Compound	Space group	System	Functional	Lowest zone-centre optic mode frequency (negative when imaginary) [1/cm]
BaBrHO	P6$_{3}$mc	on the lattice of SrHOBr	SevenNet-l3i5 (machine-learned potential)	31.74